Calculated properties

- VFe6Sn (space group #123): DFT (r2SCAN) Sn 5p orbital occupancy per atom 3.4, band center ε_5p − EF of occupied Sn states -4.36 eV